When monoclinic La<sub>4</sub>Pd<sub>10</sub>In<sub>21</sub> (space group C2/m, No. 12) is calculated with r2SCAN, the elastic constant C<sub>46</sub> is -2.3 GPa.
When Pt2ZnGa3 (space group Pmc21) is calculated with r2SCAN, the elastic constant C<sub>11</sub> is 223 GPa, the elastic constant C<sub>12</sub> is 119 GPa, the elastic constant C<sub>13</sub> is 142 GPa, the elastic constant C<sub>22</sub> is 228 GPa, the elastic constant C<sub>23</sub> is 90.6 GPa and the elastic constant C<sub>33</sub> is 149 GPa.
We ran r2SCAN on Ag7Zn2Ga2 (space group Imm2) and found that its elastic constant C<sub>11</sub> is 142 GPa, its elastic constant C<sub>12</sub> is 91.6 GPa, its elastic constant C<sub>13</sub> is 65.0 GPa, its elastic constant C<sub>22</sub> is 101 GPa, its elastic constant C<sub>23</sub> is 90.7 GPa and its elastic constant C<sub>33</sub> is 134 GPa.
We ran r2SCAN+U on rhodonite (manganese metasilicate) (space group P-1, No. 2) and found that its elastic constant C<sub>44</sub> is 51.9 GPa, its elastic constant C<sub>55</sub> is 43.2 GPa, its elastic constant C<sub>66</sub> is 39.7 GPa, its elastic constant C<sub>14</sub> is 7.9 GPa, its elastic constant C<sub>15</sub> is 14.0 GPa and its elastic constant C<sub>16</sub> is 10.1 GPa.
When monoclinic Cu<sub>3</sub>Te<sub>4</sub> (space group C2/m, No. 12) is calculated with r2SCAN+rVV10, the elastic constant C<sub>46</sub> is -0.9 GPa.
We ran r2SCAN+rVV10 on monoclinic (NH<sub>4</sub>)<sub>2</sub>MoO<sub>4</sub> (space group C2/m, No. 12) and found that its elastic constant C<sub>11</sub> is 67.5 GPa, its elastic constant C<sub>12</sub> is 26.0 GPa, its elastic constant C<sub>13</sub> is 35.8 GPa, its elastic constant C<sub>22</sub> is 40.6 GPa, its elastic constant C<sub>23</sub> is 27.6 GPa and its elastic constant C<sub>33</sub> is 74.4 GPa.
When triclinic C<sub>20</sub>H<sub>20</sub>Cl<sub>2</sub>N<sub>4</sub>PtS<sub>4</sub> (space group P-1, No. 2) is calculated with r2SCAN+rVV10, the elastic constant C<sub>24</sub> is -1.7 GPa, the elastic constant C<sub>25</sub> is -0.2 GPa, the elastic constant C<sub>26</sub> is -2.5 GPa, the elastic constant C<sub>34</sub> is 0.4 GPa, the elastic constant C<sub>35</sub> is -0.9 GPa and the elastic constant C<sub>36</sub> is -0.8 GPa.
We ran r2SCAN on triclinic ScZr<sub>3</sub>Sn (space group P-1, No. 2) and found that its elastic constant C<sub>45</sub> is -5.2 GPa, its elastic constant C<sub>46</sub> is -5.2 GPa and its elastic constant C<sub>56</sub> is -4.5 GPa.
When tetragonal Hf<sub>5</sub>Fe<sub>4</sub>Ir (space group P4/mmm, No. 123) is calculated with r2SCAN, the elastic constant C<sub>11</sub> is 297 GPa, the elastic constant C<sub>12</sub> is 98.4 GPa, the elastic constant C<sub>13</sub> is 106 GPa, the elastic constant C<sub>33</sub> is 303 GPa, the elastic constant C<sub>44</sub> is 66.6 GPa and the elastic constant C<sub>66</sub> is 70.5 GPa.
When monoclinic manganese(II) carbonate (space group P2/c, No. 13) is calculated with r2SCAN+U, the elastic constant C<sub>44</sub> is 27.4 GPa, the elastic constant C<sub>55</sub> is 41.5 GPa, the elastic constant C<sub>66</sub> is 56.6 GPa, the elastic constant C<sub>15</sub> is 14.1 GPa, the elastic constant C<sub>25</sub> is 4.8 GPa and the elastic constant C<sub>35</sub> is 27.4 GPa.
We ran r2SCAN on VNiGe (space group Pnma) and found that its elastic constant C<sub>44</sub> is 96.2 GPa, its elastic constant C<sub>55</sub> is 84.3 GPa and its elastic constant C<sub>66</sub> is 112 GPa.
We ran r2SCAN on tetragonal HfRh<sub>4</sub>Zn<sub>2</sub>Sn (space group P4/mmm, No. 123) and found that its elastic constant C<sub>11</sub> is 291 GPa, its elastic constant C<sub>12</sub> is 121 GPa, its elastic constant C<sub>13</sub> is 179 GPa, its elastic constant C<sub>33</sub> is 226 GPa, its elastic constant C<sub>44</sub> is 97.7 GPa and its elastic constant C<sub>66</sub> is 87.9 GPa.
When TmPdAl (space group Pnma) is calculated with r2SCAN, the elastic constant C<sub>44</sub> is 67.5 GPa, the elastic constant C<sub>55</sub> is 21.2 GPa and the elastic constant C<sub>66</sub> is 36.0 GPa.
When monoclinic Sc<sub>5</sub>ZrN<sub>6</sub> (space group C2/m, No. 12) is calculated with r2SCAN, the elastic constant C<sub>46</sub> is -5.3 GPa.
We ran r2SCAN+rVV10 on monoclinic Ba<sub>3</sub>Sb<sub>2</sub>Se<sub>7</sub> (space group C2/c, No. 15) and found that its elastic constant C<sub>11</sub> is 46.4 GPa, its elastic constant C<sub>12</sub> is 10.9 GPa, its elastic constant C<sub>13</sub> is 10.6 GPa, its elastic constant C<sub>22</sub> is 57.0 GPa, its elastic constant C<sub>23</sub> is 12.3 GPa and its elastic constant C<sub>33</sub> is 54.7 GPa.
When orthorhombic La<sub>4</sub>In<sub>3</sub>Ge (space group Pmm2, No. 25) is calculated with r2SCAN, the elastic constant C<sub>44</sub> is 23.2 GPa, the elastic constant C<sub>55</sub> is 19.7 GPa and the elastic constant C<sub>66</sub> is 52.8 GPa.
We ran r2SCAN on tetragonal YRu<sub>4</sub>Ge<sub>6</sub> (space group I-42m, No. 121) and found that its elastic constant C<sub>11</sub> is 256 GPa, its elastic constant C<sub>12</sub> is 101 GPa, its elastic constant C<sub>13</sub> is 110 GPa, its elastic constant C<sub>33</sub> is 274 GPa, its elastic constant C<sub>44</sub> is 82.9 GPa and its elastic constant C<sub>66</sub> is 64.3 GPa.
We ran r2SCAN+U on Mg14MnCrO16 (space group Pmmm) and found that its elastic constant C<sub>44</sub> is 138 GPa, its elastic constant C<sub>55</sub> is 135 GPa and its elastic constant C<sub>66</sub> is 148 GPa.
We ran r2SCAN on SrIr3Ge2 (space group P6/mmm) and found that its elastic constant C<sub>11</sub> is 282 GPa, its elastic constant C<sub>12</sub> is 83.8 GPa, its elastic constant C<sub>13</sub> is 127 GPa, its elastic constant C<sub>33</sub> is 355 GPa and its elastic constant C<sub>44</sub> is 90.4 GPa.
When rhombohedral Ca<sub>3</sub>MoO<sub>6</sub> (space group R-3, No. 148) is calculated with r2SCAN, the elastic constant C<sub>15</sub> is 8.8 GPa.
We ran r2SCAN on MgNiGa (space group Imma) and found that its elastic constant C<sub>44</sub> is 78.0 GPa, its elastic constant C<sub>55</sub> is 72.9 GPa and its elastic constant C<sub>66</sub> is 50.1 GPa.
We ran r2SCAN+rVV10 on triclinic C<sub>10</sub>H<sub>18</sub>Cu<sub>3</sub>N<sub>4</sub>O<sub>16</sub>P<sub>4</sub> (space group P-1, No. 2) and found that its elastic constant C<sub>11</sub> is 48.6 GPa, its elastic constant C<sub>12</sub> is 34.9 GPa, its elastic constant C<sub>13</sub> is 38.0 GPa, its elastic constant C<sub>22</sub> is 121 GPa, its elastic constant C<sub>23</sub> is 40.4 GPa and its elastic constant C<sub>33</sub> is 103 GPa.
When orthorhombic MoIr<sub>5</sub> (space group Cmmm, No. 65) is calculated with r2SCAN, the elastic constant C<sub>11</sub> is 589 GPa, the elastic constant C<sub>12</sub> is 255 GPa, the elastic constant C<sub>13</sub> is 246 GPa, the elastic constant C<sub>22</sub> is 588 GPa, the elastic constant C<sub>23</sub> is 239 GPa and the elastic constant C<sub>33</sub> is 591 GPa.
When Cs3ReO5 (space group Cmcm) is calculated with r2SCAN, the elastic constant C<sub>44</sub> is 11.8 GPa, the elastic constant C<sub>55</sub> is 18.0 GPa and the elastic constant C<sub>66</sub> is 15.4 GPa.